{"formula": "Ca2Rh3PtSb4", "sg": "P-4m2", "xc": "r²SCAN", "E_hull [meV atom⁻¹]": 87, "atomization energy per atom [eV per atom]": 4.37, "Fermi-level density of states [per eV per atom]": 0.51, "bare Sommerfeld coefficient [mJ/(mol K²)]": 11.9, "D_calc [g cm⁻³]": 8.23, "E_form (SOC) [eV per atom]": -0.722}
{"formula": "Mn2CuSb3", "sg": "P-4m2", "xc": "r²SCAN", "E_hull [meV atom⁻¹]": 161, "atomization energy per atom [eV per atom]": 2.99, "Fermi-level density of states [per eV per atom]": 0.52, "bare Sommerfeld coefficient [mJ/(mol K²)]": 7.32, "D_calc [g cm⁻³]": 7.74, "E_form (SOC) [eV per atom]": 0.008}
{"formula": "Nb3Te4S2", "sg": "C2/m", "xc": "r²SCAN+rVV10, quasi-harmonic to first order, at constant pressure, with the electrons' part, if any", "heat capacity at constant pressure at 300 K (r2SCAN) [J/(mol K)]": 215.1}
{"formula": "Mg5CuAg4", "sg": "P4/mmm", "xc": "r²SCAN", "E_hull [meV atom⁻¹]": 14, "atomization energy per atom [eV per atom]": 2.57, "Fermi-level density of states [per eV per atom]": 0.27, "bare Sommerfeld coefficient [mJ/(mol K²)]": 6.4, "D_calc [g cm⁻³]": 5.87}
{"formula": "A15 Ti3Au", "xc": "GGA-PBEsol", "frequency of the lowest Γ-point optical mode (negative values denote imaginary frequencies) [cm^-1]": 107.3, "average linear CTE at 300 K [10⁻⁶/K]": 9.075, "Grüneisen coefficient at a temperature of 300 K": 1.677, "heat capacity C_p at 300 K [J/(mol K)]": 97.00, "S(298.15 K) [J/(mol K)]": 124.44}
{"formula": "Y2MnIr3Si4", "sg": "P-4m2", "xc": "r²SCAN", "E_hull [meV atom⁻¹]": 60, "atomization energy per atom [eV per atom]": 6.16, "Fermi-level density of states [per eV per atom]": 0.51, "bare Sommerfeld coefficient [mJ/(mol K²)]": 12.0, "D_calc [g cm⁻³]": 9.18, "E_form (SOC) [eV per atom]": -1.003}
{"formula": "NiPd4Au2", "sg": "Cmmm", "xc": "r²SCAN", "E_hull [meV atom⁻¹]": 45, "atomization energy per atom [eV per atom]": 4.01, "Fermi-level density of states [per eV per atom]": 0.60, "bare Sommerfeld coefficient [mJ/(mol K²)]": 9.94, "D_calc [g cm⁻³]": 13.62, "E_form (SOC) [eV per atom]": -0.029}
{"formula": "Zr2GeAs3", "sg": "P-4m2", "xc": "r²SCAN", "E_hull [meV atom⁻¹]": 29, "atomization energy per atom [eV per atom]": 4.87, "Fermi-level density of states [per eV per atom]": 0.30, "bare Sommerfeld coefficient [mJ/(mol K²)]": 4.26, "D_calc [g cm⁻³]": 6.97}
{"formula": "Ti3S", "sg": "P6_322", "case": "lattice parameters set to Zr3S values", "xc": "PBEsol+DMFT", "electronic specific heat coefficient [mJ/(mol K²)]": 12.296}
{"formula": "UFeB4", "sg": "Pbam", "xc": "r²SCAN", "E_hull [meV atom⁻¹]": 0.0, "atomization energy per atom [eV per atom]": 6.31, "Fermi-level density of states [per eV per atom]": 0.52, "bare Sommerfeld coefficient [mJ/(mol K²)]": 7.44, "D_calc [g cm⁻³]": 9.75, "E_form (SOC) [eV per atom]": -0.520}
{"formula": "Ca4O3F2", "sg": "C2/m", "xc": "r²SCAN", "phonon entropy S_ph(50 K) [J/(mol K)]": 6.3, "phonon entropy S_ph(100 K) [J/(mol K)]": 36.0, "phonon entropy S_ph(200 K) [J/(mol K)]": 119.7, "phonon entropy S_ph(298 K) [J/(mol K)]": 189.9, "phonon entropy S_ph(600 K) [J/(mol K)]": 333.0, "phonon entropy S_ph(1000 K) [J/(mol K)]": 444.6}
{"formula": "Ca5CuAg2", "sg": "Pbam", "xc": "r²SCAN", "E_hull [meV atom⁻¹]": 57, "atomization energy per atom [eV per atom]": 2.65, "Fermi-level density of states [per eV per atom]": 0.59, "bare Sommerfeld coefficient [mJ/(mol K²)]": 11.20, "D_calc [g cm⁻³]": 3.41}
{"formula": "Mg6ZnIn", "sg": "P-6m2", "xc": "r²SCAN", "E_hull [meV atom⁻¹]": 25, "atomization energy per atom [eV per atom]": 1.83, "Fermi-level density of states [per eV per atom]": 0.33, "bare Sommerfeld coefficient [mJ/(mol K²)]": 6.32, "D_calc [g cm⁻³]": 3.23}
{"formula": "TlCd3O4", "sg": "Pmn2_1", "xc": "r²SCAN", "E_hull [meV atom⁻¹]": 101, "atomization energy per atom [eV per atom]": 3.11, "Fermi-level density of states [per eV per atom]": 0.24, "bare Sommerfeld coefficient [mJ/(mol K²)]": 4.48, "D_calc [g cm⁻³]": 7.42, "E_form (SOC) [eV per atom]": -1.016}
{"formula": "Mg2HgZnS4", "sg": "I-42m", "xc": "harmonic phonons in HSE06 (as a correction to r²SCAN's)", "lattice vibrational entropy at 298 K from HSE06 harmonic phonons [J/(mol K)]": 244.0, "heat capacity at 298 K in the harmonic approximation (HSE06) [J/(mol K)]": 179.2, "upper edge divided by lower edge of the lowest-frequency gap in the HSE06 phonon spectrum (set to 1 without a gap)": 1.03, "ω_max(Γ) (HSE06, no LO-TO splitting) [cm^-1]": 345, "wavenumber of the largest imaginary mode at the HSE06 level (written as negative, 0 if absent) [cm^-1]": 0, "HSE06 frequency of the softest zone-centre optic mode (negative when imaginary) [cm^-1]": 54}
{"formula": "Sr2Rh2Ga", "sg": "Immm", "xc": "r²SCAN", "E_hull [meV atom⁻¹]": 8, "atomization energy per atom [eV per atom]": 3.98, "Fermi-level density of states [per eV per atom]": 0.48, "bare Sommerfeld coefficient [mJ/(mol K²)]": 5.70, "D_calc [g cm⁻³]": 6.54}